First-principles data

compound & space group & functional & result \\
\hline
Cs2TiO8P2 & P212121 & DFT-r2SCAN & volume of the conventional unit cell 935.0 Å³; number of formula units Z 4 \\
antifluorite K2O & Fm-3m & DFT-HSE06 & volume of the conventional unit cell (12 atoms) 261.6 Å³; volume per atom 21.80 Å³ \\
Nb4Ta5 & I4/mmm & PET-OMat-S (machine-learned potential) & volume of the unit cell 328.9 Å³; number of formula units Z 2 \\
Ag2Y2SeS3 & Cm & DFT-PBEsol & unit cell volume 368.9 Å³; number of formula units Z 2 \\
AgTbBaTe3 & Cmcm & DFT-r2SCAN & volume of the unit cell 789.1 Å³; number of formula units Z 4 \\
Zr4PdPtSi4 & C2/m & BEEF-vdW & volume of the conventional unit cell (20 atoms) 342.9 Å³ \\
Ga4Mg5Ge & P4/mmm & DFT-r2SCAN & volume of the conventional unit cell 185.2 Å³; number of atoms in the cell 10 \\
W3Au & Pm-3n & DFT-r2SCAN & volume of the unit cell (8 atoms) 128.3 Å³ \\
Cu2ZnBr4 & P-42m & DFT-r2SCAN & unit cell volume (7 atoms) 176.5 Å³; volume per atom 25.21 Å³ \\
Al2In3P3Sb2 & R3m & optPBE-vdW & unit cell volume (hexagonal axes) 844.1 Å³; number of formula units Z 3 \\
TcMnAc2O6 & Fm-3m & r2SCAN+U & unit-cell volume 534.8 Å³; number of formula units Z 4; volume per atom 13.37 Å³ \\
Bi10Mn7Gd3 & R-3m & r2SCAN+rVV10 & unit cell volume (hexagonal axes, 60 atoms) 1577 Å³; volume per atom 26.28 Å³ \\